Computed values

DFT-HSE06 gives the (In<sub>Ga</sub> + Al<sub>Ga</sub>) complex in β-gallium oxide a complex binding energy for Fermi level at the host's own trapped hole's level (energy cost of separating the pair) of 0.03 eV, a complex binding energy for E<sub>F</sub> at midgap (energy cost of separating the pair) of 0.03 eV, a complex binding energy for E<sub>F</sub> at the CBM (energy cost of separating the pair) of 0.03 eV and a complex binding energy for neutral defects (energy cost of separating the pair) of 0.03 eV.
PBE0 predicts that the (Li<sub>i</sub> + Hf<sub>Si</sub>) complex in low quartz (silica) (remark: the host may rearrange around Hf_Si–Li_i(-1); the host may rearrange around Li_i(-1)) has a complex binding energy for Hf<sub>Si</sub> (q = 0) + Li<sub>i</sub> (q = -1) ⇌ (Hf<sub>Si</sub>-Li<sub>i</sub>) (q = -1) (energy cost of separating the pair) of 1.19 eV.
DFT-r2SCAN gives the (Y<sub>Hf</sub> + Ta<sub>Hf</sub>) complex in ferroelectric orthorhombic hafnium oxide (remark: some electrons of Ta_Hf–Y_Hf(-6) may be the host's own; Ta_Hf–Y_Hf(-6) may not be converged; some electrons of Ta_Hf(-5) may be the host's own; Ta_Hf(-5) may not be converged) a complex binding energy for Ta<sub>Hf</sub> (q = -5) + Y<sub>Hf</sub> (q = -1) ⇌ (Ta<sub>Hf</sub>-Y<sub>Hf</sub>) (q = -6) (energy cost of separating the pair) of -0.36 eV.
DFT-HSE06 gives the (Va<sub>Al</sub> + Mg<sub>Al</sub>) complex in corundum (alumina) (remark: Mg_Al–v_Al(0) can rearrange into a lower defect; Mg_Al–v_Al can rearrange into a lower defect; v_Al can rearrange into a lower defect) a complex binding energy for neutral defects (energy cost of separating the pair) of 1.06 eV.